DFT results

DFT (PBE) predicts that PtIrSi₂ (space group Pmn2₁, #31) has a unit cell volume of 118.9 Å³ and a number of formula units Z of 2.
Stillinger-Weber (force field) predicts that Zn5S4Te (space group I-4m2) has a cell volume of 433.6 Å³ and a number of formula units Z of 2.
r2SCAN+D3(BJ)-ATM predicts that SnGe₂SiO₈ (space group P-4, #81) has a volume of the unit cell of 197.0 Å³ and a number of formula units Z of 1.
DFT-LDA gives Mg3Y (space group Pm-3m) a conventional cell volume (Z = 1) of 95.59 Å³.
r2SCAN+rVV10 predicts that C₁₂H₁₂NO₂P (space group P2₁, #4) has a unit cell volume of 542.6 Å³ and a number of atoms in the cell of 56.
hybrid DFT (HSE06) gives AuCuGa₂O₄ (space group P-6m2, #187) a cell volume V of 92.14 Å³ and a number of formula units Z of 1.
PET-OMat-S+D3(BJ) (machine-learned potential) gives BiSb₃Se₂Te₄ (space group R3m, #160) a cell volume V (hexagonal axes, 30 atoms) of 913.8 Å³ and a volume per atom of 30.46 Å³.
DFT (PBEsol) predicts that Pd₄AgAu₃ (space group R-3m, #166) has a volume of the unit cell (hexagonal axes) of 376.2 Å³ and a number of formula units Z of 3.